Computed values

| crystal | symmetry | method | result |
|---|---|---|---|
| hexagonal graphite (C) | - | PBEsol | unit cell volume (4 atoms) 38.12 Å³ |
| CaZrN2 | R-3m, #166 | r2SCAN | unit cell volume (hexagonal axes, 12 atoms) 159.4 Å³ |
| chalcopyrite BeSiN2 | - | PBE | unit cell volume 135.6 Å³; number of formula units Z 4; volume per atom 8.473 Å³ |
| Ta4CoBe | I422, #97 | r2SCAN | unit cell volume (Z = 2) 179.9 Å³ |